## Y2NCl3 [P21/m]
DFT-HSE06 results
enthalpy of formation: -2.29 eV atom⁻¹

## HfPtS4 [P2/m]
PET-MAD-S 1.6+D3(BJ) (machine-learned potential) results
enthalpy of formation: -1.12 eV atom⁻¹

## Rb3Ag3F13 [C2/m]
DFT-r2SCAN results
enthalpy of formation: -1.81 eV atom⁻¹

## trigonal K₃NaSe₂O₈
r2SCAN+rVV10 results
enthalpy of formation: -1.59 eV atom⁻¹

## cubic SnLa₆Sb [Fm3̄m]
r2SCAN+rVV10 results
enthalpy of formation: -0.67 eV atom⁻¹

## tetragonal ZnRhRuV [P4/nmm]
DFT-r2SCAN results
enthalpy of formation: -0.47 eV atom⁻¹

## monoclinic V₂NaHSe₂ [C2/m]
DFT-HSE06 results
enthalpy of formation: -1.12 eV atom⁻¹

## orthorhombic Zn₂Ca₃SrN₄ [Amm2]
DFT (LDA) results
enthalpy of formation: -0.91 eV atom⁻¹

## trigonal RhRu [P3̄m1]
MACE-MPA-0 (machine-learned potential) results
enthalpy of formation: 0.00 eV atom⁻¹

## rhombohedral Ti₂ZnMgO₆ [R3]
DFT-r2SCAN results
enthalpy of formation: -2.99 eV atom⁻¹

## Sc3Ir3SnP2 [P-6]
DFT-r2SCAN results
enthalpy of formation: -1.07 eV atom⁻¹

## Tc4Pt2H [Cm]
DFT-r2SCAN results
enthalpy of formation: -0.13 eV atom⁻¹

## monoclinic Rb₃N₃Br₂ [C2/m]
DFT-r2SCAN results
enthalpy of formation: -1.07 eV atom⁻¹

## monoclinic Hg₂CuKI₆ [C2]
r2SCAN+rVV10 results
enthalpy of formation: -0.53 eV atom⁻¹

## spodiosite-type CrCa₂O₄Cl
r2SCAN+U results
enthalpy of formation: -2.71 eV atom⁻¹

## rhombohedral ZnHgSe₂ [R3m]
DFT-PBE results
enthalpy of formation: -0.45 eV atom⁻¹